| compound | symmetry | case | theory | remark | result |
|---|---|---|---|---|---|
| Fe3Ge | Pm-3n | - | DFT (r2SCAN) | - | electrons per atom (filled shells, Fe 3d) 6.8; band centre from the Fermi level (filled shells, Fe 3d) -2.79 eV; electrons per atom (filled shells, Ge 4s) 1.5; band centre from the Fermi level (filled shells, Ge 4s) -9.84 eV; electrons per atom (filled shells, Ge 4p) 3.4; band centre from the Fermi level (filled shells, Ge 4p) -4.40 eV |
| Ra3CdNb2O9 | P-3m1 | - | DFT (r2SCAN) | - | hole mass (in the ab plane) 1.9 m_e; hole mass (along c) 2.2 m_e |
| Ca2Pd3In (10-11) | R-3m | top layer a half-occupied layer of Pd, then Ca | DFT (r2SCAN) | - | tensile surface stress averaged over directions 0.9 N/m |
| CuVO(SeO3)2 | P21/c | - | r²SCAN+rVV10 | - | mean Bader basin volume (Cu) 9.8 Å³; mean Bader basin volume (V) 7.3 Å³; mean Bader basin volume (Se) 15.3 Å³; mean Bader basin volume (O) 13.6 Å³ |
| Sr8In2Ga | C2/m | - | DFT (r2SCAN) | - | electrons per atom (filled shells, In 5s) 1.6; band centre from the Fermi level (filled shells, In 5s) -5.07 eV; electrons per atom (filled shells, In 5p) 3.8; band centre from the Fermi level (filled shells, In 5p) -0.90 eV; electrons per atom (filled shells, Ga 4s) 1.7; band centre from the Fermi level (filled shells, Ga 4s) -5.59 eV |
| InTa(PO4)2(SO4) | Cc | - | DFT (r2SCAN) | - | nearest neighbours (S–O) 1.45 Å; nearest neighbours (P–O) 1.49 Å; nearest neighbours (Ta–O) 1.90 Å; nearest neighbours (In–O) 2.08 Å |
| Ca2PtP2 | C2/m | - | hybrid DFT (HSE06) | - | calculated band gap with spin-orbit coupling 0.00 eV |
| MgAl | Pmma | - | DFT (r2SCAN) | - | unscreened plasma energy of free electrons 8.74 eV; least unscreened plasma energy over polarisations 8.33 eV; lowest plasmon 13.43 eV; plasmonic quality −ε1/ε2 at 633 nm 1.6; sunlight absorbed by an opaque piece 15 %; daylight through a 10 nm film 12 % |
| NbCuZn11 | C2/m | - | DFT (r2SCAN) | - | wavelength (dip in reflectance) 650 nm; reflectance (dip in reflectance) 50 % |
| melt-quenched amorphous HfO2–ZrO2 (65 mol% HfO2, 35 mol% ZrO2) | - | - | r²SCAN with HSE06's shift | a learned potential made the glass | calculated Tauc gap 5.273 eV; refractive index at 633 nm 2.120 |
| C30H36N2O2 | P-1 | - | r²SCAN+rVV10 | - | field gradient Vzz (O) -15.3 ×10²¹ V/m²; field gradient's asymmetry (O) 0.31; quadrupole coupling size (O) 9.47 MHz; highest NQR line (O) 2.79 MHz; field gradient Vzz (N) -6.95 ×10²¹ V/m²; field gradient's asymmetry (N) 0.29 |
| WInO4 | Cmmm | - | AM05 | - | density of states within about 0.2 eV of the Fermi level 0.212 states/eV per atom |
| ordered Sn0.6Si0.4 | R-3m | at 2 GPa | DFT (r2SCAN) | - | change in volume -3.189 % |
| La3FeBi | R3m | - | r²SCAN+rVV10 | - | unscreened plasma energy of free electrons 4.35 eV; lowest plasmon 10.07 eV; sunlight absorbed by an opaque piece 48 %; daylight through a 10 nm film 25 %; width of hyperbolic range 0.00 eV; mean interband ε2 from 800 to 2500 nm 20 |
| melt-quenched amorphous Si0.38Ba0.35B0.27O1.121N0.263 | - | - | r²SCAN+rVV10 | a learned potential made the glass | longitudinal speed of sound 4.35 km/s; transverse speed of sound 2.20 km/s |
| CdZr2O2 | I4/mmm | (107) surface | DFT (r2SCAN) | - | surface energy 1.20 J/m² |
| Cs3WCl7 | P4/mbm | - | r²SCAN+U+rVV10 shifted to the HSE06 gap | - | refractive index at 589 nm (across c) 1.89; refractive index at 589 nm (along c) 1.93 |
| CaCo2O4 | Pmmn | - | r²SCAN+U | - | density 4.93 g/cm³; energy above competing phases -36 meV/atom |
| ThSe(100) on top of HfSiO4(110) | - | - | r²SCAN+rVV10 | this method failed a lab check: work of separation | work of separation 1.14 J/m² |
| Ga3AlO6 | R-3 | - | DFT (r2SCAN) | - | Frohlich coupling (hole) 3.8; Frohlich coupling (electron) 1.3 |
| Mg2YNi (010) | Cmcm | 9.9 Å film | DFT (r2SCAN) | - | surface energy 0.96 J/m² |
| Mg3Nb6O11 | P-3m1 | Nb 3d5/2 core level | hybrid DFT (HSE06) | - | binding energy from the valence band top 202.87 eV |
| MgTa2O6 | Pbcn | Li dopant on a Mg site, in the growth that favours it most | r²SCAN with HSE06 band edges | further charges may be stable | formation energy with Fermi level in mid gap 0.48 eV |
| C12H12N2O4 | Cc | - | r²SCAN+rVV10 shifted to the HSE06 gap | - | refractive index at long wavelengths 1.75; electronic permittivity 3.06; refractive index at 589 nm 1.79; birefringence at long wavelengths 0.285; birefringence at 589 nm 0.329; Abbe number 22 |
| AgCd2GaTe4 | I-42m | - | r²SCAN and r²SCAN+rVV10 | signs depend on the cell's orientation | ions' part of the Pockels coefficient (r41) 0.73 pm/V; ions' part of the Pockels coefficient (r63) 0.31 pm/V |
| CuAlTe2(110)/La2Hf2O7(110) heterostructure | - | - | r²SCAN+rVV10 with HSE06 band edges | - | valence offset (film less substrate) 2.52 eV; conduction offset (film less substrate) -1.27 eV |
| Mo4Al3 | Fmmm | - | DFT-PBEsol | - | calculated band gap 0.00 eV |
| HfO2 | Pca21 | La-Sc pair (La_Hf–Sc_Hf) | PBE0 | the host may rearrange around La_Hf–Sc_Hf(+2); the host may rearrange around La_Hf(+1); the host may rearrange around Sc_Hf(+1) | binding energy (positive if they attract) (La_Hf(+1) + Sc_Hf(+1) → La_Hf–Sc_Hf(+2)) 0.91 eV |
| Cu6Zn3As4S12 | P1 | - | DFT (r2SCAN) | - | nearest neighbours (As–S) 2.24 Å; nearest neighbours (Cu–S) 2.26 Å; nearest neighbours (Zn–S) 2.31 Å |
| Ca5LaCu16Al7 | I4mm | - | DFT (r2SCAN) | - | volume 16.5 Å³ per atom |
| ordered MgGa0.5Al4.5 | P4/mmm | - | DFT (r2SCAN) | - | field gradient Vzz (Mg) -0.08 ×10²¹ V/m²; field gradient's asymmetry (Mg) 0.00; quadrupole coupling size (Mg) 0.400 MHz; highest NQR line (Mg) 0.120 MHz |
| Ga2AlN2P | P63mc | Hg substituting for Ga (3-fold site), 25% Hg | DFT (r2SCAN) | - | lattice constant a 3.380 Å; lattice constant c 17.41 Å; mean distance from the doped site to its 3 nearest neighbours 2.216 Å; change in volume per atom 5.017 % |